Simulation summary

| Compound | Symmetry | Case | Method | Remark | Result |
|---|---|---|---|---|---|
| zinc-blende Si0.5Ge0.5 | F-43m | P–P complex (P_Ge–P_Ge), ordered alloy phase | DFT-HSE06 | P_Ge–P_Ge can rearrange into a lower defect; shallow levels aren't counted | highest thermodynamically stable charge state 2 e |
| CrCoIr6 | P4/mmm | - | DFT-r2SCAN | - | compression modulus 311 GPa |
| LiVRhGa | F-43m | - | DFT-r2SCAN | - | computed band gap 0.37 eV |
| BaMgZnV2O8 | Iba2 | - | DFT-r2SCAN | - | Bader volume averaged over Ba sites 22.7 Å3; Bader volume averaged over Mg sites 4.7 Å3; Bader volume averaged over Zn sites 8.6 Å3; Bader volume averaged over V sites 7.4 Å3; Bader volume averaged over O sites 14.0 Å3 |
| Ba3Ti3O6(BO3)2 | P-62m | interchange of one B atom and one Ti atom, charge: 0 | DFT-r2SCAN | ends as another defect, in which an exchanged atom lies far from the site that it was given | antisite pair formation energy (nearby sites) 2.82 eV |
| cubic lutetium pyrogermanate | - | - | r2SCAN shifted to the HSE06 gap | - | optical absorption edge at 10 μm⁻¹ (direct transitions only) 6.60 eV; direct absorption coefficient at 589 nm 0.00 per μm; theoretical maximum power conversion efficiency of a 0.5 μm thick solar cell from direct absorption 0.0 % |
| Sr3Pd2Au2Si4 | Immm | - | DFT-r2SCAN | - | 450 nm reflectance 41 %; 550 nm reflectance 50 %; 633 nm reflectance 52 %; 650 nm reflectance 52 % |
| Mn4VO5 | I4/m | - | r2SCAN+U | - | volume 10.8 Å³/atom |
| Co2ZrGe | Fm-3m | - | DFT-r2SCAN | - | magnetization M 0.50 Bohr magnetons per atom |
| K2CeAu2Se4 | C2/m | - | r2SCAN+rVV10 | - | m*_DOS (electrons) 27 m_e; CB effective density of states at 300 K 3.6e+21 per cm³; energy offset of the second conduction band from the first 0.00 eV; m_h 1.0 m_e; DOS effective mass m*_DOS (holes) 2.6 m_e; valence band effective density of states N_v at 300 K 1.1e+20 per cm³ |
| ZnScInTe3 | Pnma | - | r2SCAN+rVV10 | - | nearest-neighbour Zn–Te distance 2.63 Å; nearest-neighbour Sc–Te distance 2.87 Å; nearest-neighbour In–Te distance 3.21 Å |
| CaLa2Ru | C2/m | (100) surface, 6.3 Å film | HSE12 | doubtful: it includes the strain energy of another functional's geometry | surface energy γ 0.39 J/m^2 |
| Cr2Se3 (dichromium triselenide) | P-31c | 300 K | DFT-r2SCAN | metallic, and in good metals electrons carry most of the heat; the lattice part leaves out scattering by electrons, so may be too high | κ_L,a 7.7 W/m·K; κ_L along b 7.7 W/m·K; lattice thermal conductivity κ_l in the c direction 4.6 W/m·K |
| BaSrPdIn | R3m | - | r2SCAN+rVV10 | - | resistivity–mean free path product along the worst axis 30.2 ×10⁻¹⁶ Ω m²; degree of spin polarization of the current -15 % |
| Sr2MnZrSe5 | Cmc21 | - | r2SCAN+rVV10 | - | m*_DOS (electrons) 1.1 m_e; CB effective density of states at 300 K 2.9e+19 per cm³; energy separation to the next conduction band of the same spin 0.14 eV; m_h 2.0 m_e; DOS effective mass m*_DOS (holes) 2.3 m_e; valence band effective density of states N_v at 300 K 8.7e+19 per cm³ |
| Nb3Ir | Pm-3n | - | AM05 | - | density of electronic states g(E) within roughly 0.4 eV on either side of the Fermi level 0.762 states/eV per atom |
| Y2Co2Ga | Cmmm | - | DFT-r2SCAN | - | PDOS(E_F) of yttrium 4d orbitals per eV per atom of Y 0.36; PDOS(E_F) of cobalt 3d orbitals per eV per atom of Co 0.28; PDOS(E_F) of gallium 4s orbitals per eV per atom of Ga 0.021; PDOS(E_F) of gallium 4p orbitals per eV per atom of Ga 0.47 |
| Ce4Os3 | C2/m | - | DFT-r2SCAN | - | shear modulus 12 GPa; modulus of elasticity 36 GPa |
| Cu1.917Ag1.083PSe4 | Pmn21 | random mixed crystal | DFT-HSE06 | - | computed band gap 1.14 eV |
| Mn2SnS6 | C2/m | - | r2SCAN+rVV10 | - | rms displacement of Mn along the a axis at 298 K 0.101 Å; u_rms(Mn) along b at 298 K 0.077 Å; r.m.s. amplitude of thermal vibration of Mn along the c-axis at T = 298 K 0.094 Å; rms displacement of Sn along the a axis at 298 K 0.125 Å; u_rms(Sn) along b at 298 K 0.074 Å; r.m.s. amplitude of thermal vibration of Sn along the c-axis at T = 298 K 0.112 Å |
| BaAg2SiSe2S2 | C2 | - | r2SCAN+rVV10 and r2SCAN | signs depend on the cell's orientation | piezoelectric charge coefficient d14 1.6 pC/N; piezoelectric charge coefficient d16 -15.3 pC/N; piezoelectric charge coefficient d21 -2.5 pC/N; piezoelectric charge coefficient d22 -0.7 pC/N; piezoelectric charge coefficient d23 -0.4 pC/N; piezoelectric charge coefficient d25 -1.3 pC/N |
| LuP3O9 | Cc | - | r2SCAN+rVV10 | without LO-TO splitting | highest phonon wavenumber at q = 0 (without LO–TO splitting) 1330 cm⁻¹ |
| SrGeF6 | R-3 | - | DFT-r2SCAN | - | compression modulus 12 GPa |
| Bi2Se3(0001) with a ZrGeO4(001) overlayer | - | - | r2SCAN+rVV10 with HSE06 band edges | - | valence-band offset (ZrGeO4 minus Bi2Se3) -2.84 eV; conduction-band offset (ZrGeO4 minus Bi2Se3) 2.76 eV |
| BiGaO3(001) | Pcca | 5.0 Å thin film | DFT-HSE06 | - | computed band gap 3.62 eV |
| Ba2NdSbO6 | R-3 | Mg incorporated on the Nd sublattice (Mg_Nd), Δμ at the growth limit of lowest defect ΔH_f | r2SCAN with HSE06 band edges | further charges may be stable | defect formation energy E^f for a mid-gap Fermi level -0.56 eV |
| Ir2CdAl | P4/mmm | with the lattice vectors of Ir2ZnAl | PET-OMat-S (machine-learned potential) | without LO-TO splitting | highest phonon wavenumber at q = 0 (without LO–TO splitting) 397 cm⁻¹ |
| Y10PdCd3 | P63/mmc | - | DFT-r2SCAN | - | density of states at the Fermi level 0.53 per eV per atom |
| amorphous Zn42Ge30W20In8 oxide | - | - | r2SCAN+rVV10 | a learned potential made the glass | harmonic specific heat at 100 K 0.194 J g⁻¹ K⁻¹; harmonic specific heat at 150 K 0.274 J g⁻¹ K⁻¹; harmonic specific heat at 200 K 0.333 J g⁻¹ K⁻¹; harmonic specific heat at 250 K 0.379 J g⁻¹ K⁻¹; harmonic specific heat at 300 K 0.413 J g⁻¹ K⁻¹; harmonic specific heat at 400 K 0.460 J g⁻¹ K⁻¹ |
| Nb5Cr4Fe | P4/mmm | - | DFT-r2SCAN | - | Bader volume averaged over Nb sites 15.6 Å3; Bader volume averaged over Cr sites 13.9 Å3; Bader volume averaged over Fe sites 14.7 Å3 |
| melt-quenched amorphous Si2N2O | - | O-site vacancy (V_O), mean across sites | DFT-HSE06 | this method missed its lab check in oxides; a learned potential made the glass; only 6 of 12 sites gave a value | vertical charge transition level below the CBM, charge +1 to +2 5.23 eV |
| Zr5FeBi3 | P-62m | - | DFT-r2SCAN | - | electron occupation of the 4d subshell per zirconium atom 3.3; DOS-weighted average of E − E_F over occupied Zr 4d states -1.90 eV; electron occupation of the 3d subshell per iron atom 6.7; DOS-weighted average of E − E_F over occupied Fe 3d states -2.28 eV; electron occupation of the 6s subshell per bismuth atom 1.6; DOS-weighted average of E − E_F over occupied Bi 6s states -11.83 eV |